Formula, Functional, Shortest distance across the interface [Å], Interfacial dipole [eV]
Fm-3m ZrN(100) on I41/amd HfSiO4(110), r2SCAN+rVV10, 2.21, -1.87
Cmcm CaAg(001) on P4/nmm SrTiN2(001), r2SCAN+rVV10, 2.37, 1.74